Calculated properties

sodium cerium neptunium bromide Na₂CeNpBr₈ (P-1)
functional: r2SCAN+U
convex hull distance ΔE_hull: 40 meV atom⁻¹
ρ: 4.22 g/cm3

strontium magnesium bismuth oxide SrMg₂Bi₂O₈ (R-3)
functional: DFT (r2SCAN)
computed band gap: 1.10 eV

Zn₅GaAl₆ intermetallic (P2/m)
functional: DFT (r2SCAN)
intensity reflection coefficient at 450 nm: 87 %
intensity reflection coefficient at 550 nm: 83 %
intensity reflection coefficient at 633 nm: 75 %
intensity reflection coefficient at 650 nm: 74 %

bismuth cobalt tin oxide Bi₂CoSnO₆ (C2/c)
functional: r2SCAN+U+rVV10
ρ: 8.74 g/cm3
energy relative to competing phases: 31 meV atom⁻¹

Ba3Te2O9 (P63/mmc), C on O's site, site 6h at 0.86 0.71 0.25, in the growth that favours it most
functional: r2SCAN with HSE06 band edges
E_form at the VBM (q = +2): -0.13 eV
E_form at the VBM (q = +1): 3.14 eV

magnesium rhodium germanide MgRh₂Ge₂ (P2₁/m)
functional: DFT (r2SCAN)
orbital-resolved DOS at E_F for Rh 4d (eV⁻¹ per Rh atom): 0.61
orbital-resolved DOS at E_F for Ge 4s (eV⁻¹ per Ge atom): 0.052
orbital-resolved DOS at E_F for Ge 4p (eV⁻¹ per Ge atom): 0.33

D022 VAl3 (I4/mmm), -0.5% biaxial strain in the (110) plane
functional: r2SCAN-L
near-Fermi-level density of states (DOS, window half-width ≈ 0.2 eV): 0.230 states/eV per atom
Fermi-surface average of v_F: 1.986 10⁵ m/s
energy difference ΔE with respect to the unstrained lattice: 0.852 meV atom⁻¹
average in-plane stress (σ_xx + σ_yy)/2 (tensile > 0): -1.764 GPa

TiZr₆N₆H₂ (R3m)
functional: linear response in r2SCAN
electron-phonon mass enhancement parameter λ: 0.27

C₁₀H₁₄Cl₄ (P2₁)
functional: r2SCAN+rVV10
convex hull distance ΔE_hull: 111 meV atom⁻¹
cohesion energy: 4.29 eV/atom
ρ: 1.57 g/cm3

lithium strontium bismuth sulfide LiSr₂BiS₄ (Imma)
functional: DFT (r2SCAN)
a-axis electron effective mass: 0.20 mₑ
electron effective mass along b: 0.57 mₑ
electron m* (∥ c): 1.8 mₑ

neodymium silver oxide NdAgO₂ (R-3m)
functional: Boltzmann equation in the hybrid HSE06
relative coherence contribution to the lattice thermal conductivity at 300 K (BTE, HSE06): 0.83 %
lattice thermal conductivity anisotropy κ_max/κ_min at 300 K (HSE06): 1.37
smallest principal value of the lattice thermal conductivity tensor at 300 K (HSE06): 13.45 W/(m K)
mean phonon Γ/ω (HSE06, 300 K): 1.6 %
mean phonon thermal conductivity at 300 K from Boltzmann transport with the HSE06 hybrid functional: 15.11 W/(m K)

A15 SnNb₃ (Pm-3n)
functional: DFT (r2SCAN)
magnetisation μ_0M: 0.081 T
P(E_F): -19 %